GePb5C5Sn (Pmm2) was studied in SevenNet-l3i5 (machine-learned potential), where its cell volume per atom equals 20.4 Å³/atom.